DFT results

Q: What does r2SCAN meta-GGA give for orthorhombic Ag₃Zn₅ [Cmmm, #65]?
A: The (ρλ)_max (worst transport axis) is 10.4 ×10⁻¹⁶ Ω m².

Q: What does r2SCAN meta-GGA give for orthorhombic GdAuZn₂ [Cmcm, #63]?
A: The Fermi-level density of states is 0.64 per eV per atom.

Q: What does r2SCAN+rVV10 give for a (010)-oriented orthorhombic V₃C₂ surface [Cmcm, #63] (13.9-Å-thick slab)?
A: The computed E_gap is 0.0 eV.

Task: estimate the DFT (PBEsol) result for tetragonal Sc₂RuNi [P4/mmm, #123].
Answer: lowest Γ-point phonon frequency excluding acoustic modes (imaginary reported as negative) 143.7 cm^-1